Task: estimate the r²SCAN+rVV10 result for MgInCl3 (Pm-3m).
Answer: volume of the conventional unit cell 120.5 Å³ and number of formula units Z 1

Task: estimate the RPBE result for O6 Pb2 Sc1 V1 (No. 38).
Answer: unit-cell volume (Z = 2) 296.9 Å³

Task: estimate the HSE06 result for chalcopyrite MgGeSb2.
Answer: unit cell volume (Z = 4) 500.8 Å³

Q: What does r²SCAN give for Ba2 O6 Sb1 Zn1 (No. 166)?
A: The cell volume (hexagonal axes) is 865.2 Å³ and the number of formula units Z is 6.